DFT results

compound, symmetry, case, method, elastic strain energy [meV per atom], uniaxial stress σ (positive in tension) [GPa]
AsIr₂SbSe₂, P2₁, uniaxially strained by -2.25% along [001], DFT-PBEsol, 8.734, -6.742